First-principles data

Within PBEsol, CaLi4P2 (R-3m) is found to have a cell volume (hexagonal axes, Z = 3) of 339.6 Å³. ZrCuGa2 (P4/mmm, #123) was studied in PBEsol, where its cell volume equals 62.68 Å³ and its number of atoms in the cell equals 4. Within HSE06, AgCdAlTe3 (C222) is found to have a cell volume (24 atoms) of 774.2 Å³. Within r2SCAN, Sr4NiAu (P4/mmm, #123) is found to have a cell volume of 210.4 Å³ and a number of formula units Z of 1. Within r2SCAN, CoPt2Ni (C2/m, #12) is found to have a cell volume (Z = 2) of 106.5 Å³. Within EAM (force field), Al3Ni (Pm-3m, #221) is found to have a cell volume (Z = 1) of 54.94 Å³ and a volume per atom of 13.73 Å³. Within SevenNet-l3i5 (machine-learned potential), Cu3Au-type ZrPt3 is found to have a cell volume of 66.68 Å³ and a number of formula units Z of 1. Within MS1, MgHgSn2O6 (R3, #146) is found to have a cell volume (hexagonal axes) of 374.5 Å³ and a number of formula units Z of 3. Within PET-MAD-S 1.6 (machine-learned potential), RbYTe2 (P6_3/mmc, #194) is found to have a cell volume of 299.9 Å³ and a number of formula units Z of 2. CaPd2Ga3 (P6/mmm, #191) was studied in PBEsol, where its cell volume equals 104.5 Å³, its number of formula units Z equals 1 and its volume per atom equals 17.42 Å³. Within PET-OMAD-S (machine-learned potential), Ga2AlP3 (P3m1) is found to have a cell volume (6 atoms) of 121.4 Å³ and a volume per atom of 20.23 Å³. Within PBEsol, GeSi3 (Fmm2, #42) is found to have a cell volume of 351.2 Å³, a number of formula units Z of 4 and a volume per atom of 21.95 Å³. Within HSE03, ordered Hf0.5Ti0.25Zr0.25N (P2/m, #10) is found to have a cell volume (8 atoms) of 89.37 Å³. pyrite-type MgTe2 (Pa-3) was studied in PBEsol, where its cell volume (12 atoms) equals 342.9 Å³ and its volume per atom equals 28.58 Å³. Sc5Ni (P6_3/mmc, #194) was studied in PBEsol, where its cell volume equals 255.0 Å³, its number of formula units Z equals 2 and its volume per atom equals 21.25 Å³. CaCd3ZnTe5 (R3m, #160) was studied in r2SCAN, where its cell volume (hexagonal axes) equals 1064 Å³, its number of formula units Z equals 3 and its volume per atom equals 35.45 Å³. Within rigid-ion Morse (force field), cubic calcium titanium trioxide (Pm-3m, #221) is found to have a cell volume (Z = 1) of 56.97 Å³. Within PET-OMat-S (machine-learned potential), Mg2ZnO3 (Immm, #71) is found to have a cell volume (12 atoms) of 117.9 Å³. Within TPSS, TaNbCo4Al2 (P4/mmm) is found to have a cell volume of 103.8 Å³ and a number of formula units Z of 1. Within r2SCAN, Fe2IrAl3 (P4/mmm, #123) is found to have a cell volume of 77.40 Å³ and a number of formula units Z of 1. KTe (P63/mmc) was studied in optPBE-vdW, where its cell volume equals 338.5 Å³, its number of atoms in the cell equals 8 and its volume per atom equals 42.32 Å³. NbRuRhGa (I-4m2, #119) was studied in r2SCAN, where its cell volume (Z = 2) equals 117.8 Å³. VMoGeSi3 (Amm2, #38) was studied in PET-MAD-S 1.6 (machine-learned potential), where its cell volume (12 atoms) equals 159.4 Å³ and its volume per atom equals 13.29 Å³. ZnMnSnO4 (P4122) was studied in r2SCAN+U, where its cell volume (Z = 4) equals 336.8 Å³ and its volume per atom equals 12.03 Å³. Within HSE06, BaV2O2F8 (P622, #177) is found to have a cell volume of 866.6 Å³, a number of atoms in the cell of 39 and a volume per atom of 22.22 Å³. ordered ZnSiSb1.5As0.5 (C2, #5) was studied in LDA, where its cell volume equals 400.7 Å³ and its number of atoms in the cell equals 16. Within HSE06, K3LiO2 (Ibam, #72) is found to have a cell volume of 477.5 Å³, a number of formula units Z of 4 and a volume per atom of 19.90 Å³. LiZnPO4 (Cc) was studied in LDA, where its cell volume equals 2560 Å³, its number of formula units Z equals 32 and its volume per atom equals 11.43 Å³. Within LDA, Au3Sn (P-6m2, #187) is found to have a cell volume (Z = 1) of 74.05 Å³. Within r2SCAN+rVV10, Rb6HgBr8 (R-3, #148) is found to have a cell volume (hexagonal axes) of 1657 Å³ and a number of formula units Z of 3. Within PET-OMat-S (machine-learned potential), Hf5In2N3 (R-3m, #166) is found to have a cell volume (hexagonal axes) of 476.3 Å³ and a number of formula units Z of 3. Ba3CaMg2Ge3 (P2_1/m, #11) was studied in PBE, where its cell volume (18 atoms) equals 553.9 Å³.